DFT results

Task: estimate the r2SCAN, harmonic result for LaIrGe (space group I41md).
Answer: highest lattice vibrational frequency from the r2SCAN meta-GGA 247 cm-1, lowest cell-doubling phonon frequency (r2SCAN, negative if imaginary) 21 cm-1, high-to-low edge ratio of the lowest-lying vibrational band gap at the r2SCAN level (1 if no gap opens) 1.39, r2SCAN rms vibrational amplitude of Ge per Cartesian direction at 0 K 0.0409 Å, average vibrational frequency of Ge (r2SCAN) 179 cm-1 and germanium mean force constant ⟨F⟩ calculated with r2SCAN 154 N/m

Task: estimate the r2SCAN, harmonic result for K2Au3 (space group Immm).
Answer: highest lattice vibrational frequency from the r2SCAN meta-GGA 156 cm-1, lowest cell-doubling phonon frequency (r2SCAN, negative if imaginary) 20 cm-1, high-to-low edge ratio of the lowest-lying vibrational band gap at the r2SCAN level (1 if no gap opens) 1, r2SCAN rms vibrational amplitude of Au per Cartesian direction at 0 K 0.03884 Å, average vibrational frequency of Au (r2SCAN) 73 cm-1 and gold mean force constant ⟨F⟩ calculated with r2SCAN 77 N/m